Simulation summary

PtAuBi2 (P-3m1)
functional: DFT-HSE06
V/N: 24.3 Å³ per atom

Sr6PdAu5 (Cmmm)
functional: DFT-r2SCAN
wavelength at the reflectance minimum: 720 nm
minimum reflectance of the dip: 39 %

LuS2 (C2/m)
functional: r2SCAN+D3(BJ)
formation enthalpy: -2.03 eV/atom

Gd3ScO6 (R-3)
functional: DFT-r2SCAN
total magnetic moment per atom: 0.00 μB/atom